DFT results

anti-ReO3-type Na₃N
functional: MACE-MPA-0 (machine-learned potential)
cell volume (Z = 1): 107.6 Å³
volume per atom: 26.90 Å³

V₃Se₂Te₄ in #156
functional: rev-vdW-DF2
cell volume (Z = 1): 216.0 Å³